First-principles data

1. CoPt₄Ge₃ (cobalt platinum germanide) in I4/mmm, no. 139: r²SCAN conventional cell volume 242.6 Å³, number of formula units Z 2
2. Rh₄PdCu₄Zn₇Ge₂ in P4/mmm, no. 123: r²SCAN unit cell volume (Z = 1) 236.5 Å³